When the (110) surface of RhPdZnGa (F-43m) (8.5 Å film) is calculated with PET-MAD-S 1.6 (machine-learned potential), the surface energy is 1.44 J/m².